DFT results

## Ti<sub>6</sub>BSb<sub>2</sub> (P-62m, hexagonal)
HSE06 results
cell volume: 147.9 Å³
number of formula units Z: 1

## Nb<sub>2</sub>Se<sub>3</sub> (C2/m, monoclinic)
r2SCAN results
volume of the unit cell (20 atoms): 415.4 Å³
volume per atom: 20.77 Å³

## Ag9GaSn2 (P-3m1)
r2SCAN results
unit cell volume (12 atoms): 219.3 Å³
volume per atom: 18.27 Å³

## Ni<sub>3</sub>Sn<sub>2</sub>Sb<sub>2</sub> (Cm, monoclinic)
r2SCAN results
cell volume V: 253.4 Å³
number of atoms in the cell: 14

## ordered Ba<sub>0.75</sub>Ca<sub>0.25</sub>Te (P4/mmm, tetragonal)
PBEsol results
unit cell volume (8 atoms): 315.8 Å³
volume per atom: 39.47 Å³

## Ni<sub>3</sub>CoTe<sub>8</sub> (Pmma, orthorhombic)
r2SCAN results
cell volume V (24 atoms): 600.2 Å³

## Ga2PSb (R3m)
PET-OMAD-S (machine-learned potential) results
volume of the unit cell (hexagonal axes): 289.2 Å³
number of formula units Z: 3

## AlSc2Ga3N6 (P3m1)
MACE-MPA-0 (machine-learned potential) results
volume of the unit cell (Z = 1): 121.4 Å³

## MoWRh2Co4 (Amm2)
r2SCAN results
remark: doubtful
volume of the unit cell: 201.4 Å³
number of formula units Z: 2
volume per atom: 12.59 Å³

## BaCaNi (P21/m)
r2SCAN results
unit cell volume (6 atoms): 211.8 Å³

## Al<sub>3</sub>MoO<sub>6</sub> (R-3, rhombohedral)
r2SCAN+U results
cell volume V (hexagonal axes): 565.2 Å³
number of formula units Z: 6
volume per atom: 9.420 Å³

## TlBa2O3Br (P63/mmc)
r2SCAN results
unit-cell volume: 333.3 Å³
number of formula units Z: 2
volume per atom: 23.81 Å³

## ordered GaSb<sub>0.25</sub>As<sub>0.75</sub> (P-43m, cubic)
PBE results
unit cell volume (8 atoms): 203.7 Å³

## LaVF<sub>7</sub> (P2<sub>1</sub>/c, monoclinic)
r2SCAN+U+rVV10 results
unit cell volume: 483.5 Å³
number of atoms in the cell: 36

## HfWN (P4/nmm, tetragonal)
HSE06 results
cell volume (6 atoms): 79.05 Å³
volume per atom: 13.17 Å³

## Ti<sub>2</sub>W (P2<sub>1</sub>/m, monoclinic)
SevenNet-0 (machine-learned potential) results
unit-cell volume (Z = 2): 99.12 Å³